AlS2 (P-3m1) / rev-vdW-DF2 / density: 2.86 g/cc / energy relative to competing phases: 246 meV atom⁻¹ / N(EF): 0.61 per eV per atom
a-Si16Te11Se73 / r2SCAN+rVV10 (remark: a learned potential made the glass) / density: 4.076 g/cc / Young's modulus E: 14.047 GPa / mean coordination number: 2.337 / bond length averaged over all bonds: 2.367 Å / formation energy: -0.143 eV atom⁻¹
amorphous Ge35Sb31Se25S9 / r2SCAN+rVV10 (remark: a learned potential made the glass) / density: 5.095 g/cc / Young's modulus E: 32.789 GPa / mean coordination number: 3.063 / bond length averaged over all bonds: 2.575 Å / formation energy: -0.033 eV atom⁻¹
CuNi2C2 (P-3m1, #164) / r2SCAN meta-GGA / density: 7.24 g/cc / energy relative to competing phases: 704 meV atom⁻¹ / crystal binding energy relative to isolated atoms: 4.98 eV atom⁻¹ / N(EF): 0.55 per eV per atom
Zn5Sr2Si3 (P4mm, #99) / r2SCAN meta-GGA / density: 5.10 g/cc / energy relative to competing phases: 4 meV atom⁻¹ / crystal binding energy relative to isolated atoms: 2.85 eV atom⁻¹ / N(EF): 0.25 per eV per atom
ilmenite-type magnesium titanate / r2SCAN+U / density: 3.89 g/cc / energy relative to competing phases: -18 meV atom⁻¹ [measured: density 3.85 g/cm³]
amorphous Fe74Ta10Si16 alloy / r2SCAN meta-GGA (remark: a learned potential made the glass) / density: 8.50 g/cc
Ni3SiTe5 (P31m, #157) / DFT-LDA / density: 7.55 g/cc / energy relative to competing phases: 123 meV atom⁻¹ / N(EF): 0.53 per eV per atom
Cd4Al6O13 (Iba2) / r2SCAN meta-GGA / density: 5.60 g/cc / energy relative to competing phases: 132 meV atom⁻¹ / crystal binding energy relative to isolated atoms: 5.19 eV atom⁻¹
Mg2GeO4 (Imma) / r2SCAN meta-GGA / density: 4.30 g/cc / energy relative to competing phases: 8 meV atom⁻¹ / crystal binding energy relative to isolated atoms: 5.21 eV atom⁻¹ [measured: Mg2GeO4 (olivine, Pnma): density 4.029 g/cm³ (single crystal, 298 K)]
Ga3LaO3 (Pmma, #51) / r2SCAN meta-GGA / density: 5.27 g/cc / energy relative to competing phases: 191 meV atom⁻¹ / crystal binding energy relative to isolated atoms: 4.92 eV atom⁻¹ / N(EF): 0.06 per eV per atom
GeSb2Se5 (P21/c, #14) / r2SCAN+rVV10 / density: 5.20 g/cc / energy relative to competing phases: 21 meV atom⁻¹ / crystal binding energy relative to isolated atoms: 3.17 eV atom⁻¹
amorphous In55Zn35W10 oxide / r2SCAN+rVV10 (remark: a learned potential made the glass) / density: 6.624 g/cc / Young's modulus E: 97.955 GPa / mean number of nearest neighbours around a cation: 5.162 / bond length averaged over all bonds: 2.082 Å / formation energy: -1.787 eV atom⁻¹
GaAl2P3 (Cc) / r2SCAN meta-GGA / density: 2.93 g/cc / energy relative to competing phases: 3 meV atom⁻¹ / crystal binding energy relative to isolated atoms: 4.03 eV atom⁻¹
Fe5YP3 (Pnma, #62) / r2SCAN meta-GGA / density: 6.39 g/cc / energy relative to competing phases: 22 meV atom⁻¹ / crystal binding energy relative to isolated atoms: 4.80 eV atom⁻¹ / N(EF): 0.46 per eV per atom
LaBaO2 (I41/amd, #141) / r2SCAN meta-GGA / density: 6.77 g/cc / energy relative to competing phases: 137 meV atom⁻¹ / crystal binding energy relative to isolated atoms: 5.78 eV atom⁻¹ / N(EF): 0.32 per eV per atom
RuAs4 (C2221, #20) / HSE06 hybrid DFT / density: 7.150 g/cc / average nearest-neighbor distance: 2.414 Å / a: 5.500 Å / unit-cell edge length b: 11.23 Å / cell parameter along the c axis: 6.026 Å / ⟨d⟩ from the As site to its 4 NNs: 2.470 Å
a-Si0.66Al0.34O1.544N0.191 / r2SCAN+rVV10 (remark: a learned potential made the glass) / density: 2.56 g/cc
Zr18Se35 (P3m1, #156), treated as non-magnetic / r2SCAN meta-GGA / density: 5.03 g/cc / crystal binding energy relative to isolated atoms: 5.15 eV atom⁻¹ / N(EF): 0.348 per eV per atom
Sr2PbO4 (strontium orthoplumbate) (Pbam, #55) / r2SCAN+rVV10 / density: 6.82 g/cc / energy relative to competing phases: -40 meV atom⁻¹ / crystal binding energy relative to isolated atoms: 4.94 eV atom⁻¹
AlFeB (Pmma, #51) / r2SCAN meta-GGA / density: 5.34 g/cc
Cu2RhTiO6 (Pnn2) / r2SCAN meta-GGA / density: 6.27 g/cc / energy relative to competing phases: 92 meV atom⁻¹ / crystal binding energy relative to isolated atoms: 5.00 eV atom⁻¹
BiAlO3 (R-3) / r2SCAN meta-GGA / density: 6.363 g/cc / average nearest-neighbor distance: 1.933 Å / a: 4.981 Å / cell parameter along the c axis: 20.70 Å / ⟨d⟩ from the Bi site to its 6 NNs: 2.700 Å [measured: BiAlO3 (perovskite, R3c): density 8.201 g/cm³ (from unit-cell volume)]
Li4Ag2Te3 (P-3m1) / r2SCAN+D4 / density: 4.98 g/cc / energy relative to competing phases: 19 meV atom⁻¹